Compound; Space group; experimental value; Theory; Result
Fe2DySiC; Cmcm, #63; -; DFT-r2SCAN; "E above hull 0.0 meV/atom; total DOS at the Fermi energy 0.35 per eV per atom; bare electronic specific heat coefficient γ 4.10 mJ/(mol K²); volumetric mass density 7.73 g/cc; net magnetic moment excluding 4f moments 0.00 μB per formula unit"
RuCoSc4; I422, #97; -; DFT-r2SCAN; "E above hull 68 meV/atom; cohesive energy (E_coh) 4.81 eV per atom; total DOS at the Fermi energy 0.85 per eV per atom; bare electronic specific heat coefficient γ 12.06 mJ/(mol K²); volumetric mass density 4.90 g/cc"
Bi3Pt3NbMg2; Cc, #9; -; DFT-r2SCAN; "E above hull 39 meV/atom; cohesive energy (E_coh) 4.27 eV per atom; total DOS at the Fermi energy 0.06 per eV per atom; bare electronic specific heat coefficient γ 1.26 mJ/(mol K²); volumetric mass density 11.23 g/cc; SOC-corrected formation energy -0.457 eV per atom"
InAg10Mg6; P-31m, #162; -; DFT-r2SCAN; "E above hull 66 meV/atom; cohesive energy (E_coh) 2.54 eV per atom; total DOS at the Fermi energy 0.31 per eV per atom; bare electronic specific heat coefficient γ 12.2 mJ/(mol K²); volumetric mass density 7.09 g/cc"
Zn3Sr3Si; C2/m, #12; -; DFT-r2SCAN; "E above hull 58 meV/atom; cohesive energy (E_coh) 2.36 eV per atom; total DOS at the Fermi energy 0.63 per eV per atom; bare electronic specific heat coefficient γ 10.36 mJ/(mol K²); volumetric mass density 4.26 g/cc"
Au3Cs4As; Pmm2, #25; -; DFT-r2SCAN; "E above hull 58 meV/atom; cohesive energy (E_coh) 2.42 eV per atom; total DOS at the Fermi energy 0.11 per eV per atom; bare electronic specific heat coefficient γ 2.00 mJ/(mol K²); volumetric mass density 6.14 g/cc; SOC-corrected formation energy -0.415 eV per atom"
GaNi3Ge3; R-3, #148; -; DFT-r2SCAN; "E above hull 110 meV/atom; cohesive energy (E_coh) 4.23 eV per atom; total DOS at the Fermi energy 0.24 per eV per atom; bare electronic specific heat coefficient γ 3.92 mJ/(mol K²); volumetric mass density 7.62 g/cc"
HgMg3; P63/mmc, #194; HgMg3 (phase not stated): formation enthalpy -84.5 kJ/mol (298 K, Knudsen effusion mass spectrometry); DFT-r2SCAN; "E above hull 28 meV/atom; cohesive energy (E_coh) 1.55 eV per atom; total DOS at the Fermi energy 0.26 per eV per atom; bare electronic specific heat coefficient γ 2.44 mJ/(mol K²); volumetric mass density 5.25 g/cc; SOC-corrected formation energy -0.191 eV per atom"
Al9Mn2Y; P6/mmm, #191; -; DFT-r2SCAN; "E above hull 125 meV/atom; cohesive energy (E_coh) 3.76 eV per atom; total DOS at the Fermi energy 0.34 per eV per atom; bare electronic specific heat coefficient γ 9.6 mJ/(mol K²); volumetric mass density 3.74 g/cc"
Sn3InTl3S8; R-3m, #166; -; r2SCAN+rVV10; "E above hull 49 meV/atom; cohesive energy (E_coh) 3.50 eV per atom; total DOS at the Fermi energy 0.52 per eV per atom; bare electronic specific heat coefficient γ 18.3 mJ/(mol K²); volumetric mass density 5.92 g/cc; SOC-corrected formation energy -0.494 eV per atom"
Pd2RhMn; P4/mmm, #123; -; DFT-r2SCAN; "E above hull 100 meV/atom; cohesive energy (E_coh) 4.46 eV per atom; total DOS at the Fermi energy 0.98 per eV per atom; bare electronic specific heat coefficient γ 9.20 mJ/(mol K²); volumetric mass density 10.64 g/cc"
PuCe6O12; R-3, #148; -; r2SCAN+U; "E above hull 0.0 meV/atom; total DOS at the Fermi energy 1.36 per eV per atom; bare electronic specific heat coefficient γ 61.0 mJ/(mol K²); volumetric mass density 7.15 g/cc; density of states at the Fermi level with spin-orbit coupling 1.36 per eV per atom"
Mn2YbSi2; I4/mmm, #139; -; DFT-r2SCAN; "E above hull 0.0 meV/atom; cohesive energy (E_coh) 4.14 eV per atom; total DOS at the Fermi energy 0.56 per eV per atom; bare electronic specific heat coefficient γ 6.60 mJ/(mol K²); volumetric mass density 6.74 g/cc; SOC-corrected formation energy -0.584 eV per atom"
IrScGe; P-62m, #189; -; DFT-r2SCAN; "E above hull 6 meV/atom; cohesive energy (E_coh) 6.04 eV per atom; total DOS at the Fermi energy 0.28 per eV per atom; bare electronic specific heat coefficient γ 1.98 mJ/(mol K²); volumetric mass density 10.46 g/cc; SOC-corrected formation energy -1.018 eV per atom"
RuMn2Cr; P4/mmm, #123; -; DFT-r2SCAN; "E above hull 0.0 meV/atom; cohesive energy (E_coh) 4.23 eV per atom; total DOS at the Fermi energy 0.30 per eV per atom; bare electronic specific heat coefficient γ 2.88 mJ/(mol K²); volumetric mass density 7.98 g/cc"
AgPd12Hf3; P4/mmm, #123; -; DFT-r2SCAN; "E above hull 0.0 meV/atom; cohesive energy (E_coh) 5.14 eV per atom; total DOS at the Fermi energy 0.28 per eV per atom; bare electronic specific heat coefficient γ 10.6 mJ/(mol K²); volumetric mass density 12.66 g/cc; SOC-corrected formation energy -0.693 eV per atom"